Simulation summary

Calculations on NiGe(BO$_3$)$_2$ (R$\bar{3}$) with r2SCAN+U, quasi-harmonic to first order, at constant pressure yield a r2SCAN+U isobaric heat capacity at 300 K of 150 J/(mol K).
When NiF2 (P42/mnm) is measured, the heat capacity is 15.31 cal/(mol K) (298 K). With r2SCAN+U, quasi-harmonic to first order, at constant pressure, with the electrons' part, if any, we obtain for rutile nickel difluoride (NiF2) a r2SCAN+U isobaric heat capacity at 300 K of 63.0 J/(mol K).
With r2SCAN+U, quasi-harmonic to first order, at constant pressure, with the electrons' part, if any, we obtain for NaNiBO$_3$ (P2$_1$3) a r2SCAN+U isobaric heat capacity at 300 K of 107.4 J/(mol K).